Simulation summary

Cs2AlBS4 (space group Fddd) by r2SCAN+rVV10 -> E above hull 48 meV/atom, cohesive energy of the solid 4.24 eV/atom, mass per unit volume 3.21 g/cm3
YZrTi₂P₂ (space group I4mm), using the ScZrTi₂P₂ cell parameters by r2SCAN -> lowest zone-centre optic mode frequency (negative when imaginary) 160.2 cm⁻¹